Simulation summary

Rb2Mg5As4 (Cmcm), Al on Mg's site, site 8g at 0.14 0.37 0.25, in the growth that favours it most by r2SCAN+rVV10 with HSE06 band edges (remark: further charges may be stable) -> energy of formation for net charge +1 with the electron chemical potential at the VBM -0.85 eV
SnGeO3 (P21/c) by r2SCAN+rVV10 -> E_above_hull 128 meV/atom, E_coh per atom 4.83 eV atom⁻¹, mass density 4.53 g cm⁻³, heat of formation with spin-orbit effects included -1.609 eV atom⁻¹
radium manganese arsenide (Ra2MnAs2) (No. 72) by r2SCAN+rVV10 -> E_above_hull 0.0 meV/atom, E_coh per atom 3.66 eV atom⁻¹, mass density 6.70 g cm⁻³, heat of formation with spin-orbit effects included -1.073 eV atom⁻¹
Ga2SiS (No. 122), +2% [100] uniaxial strain by r2SCAN meta-GGA -> calculated Eg^dir 1.786 eV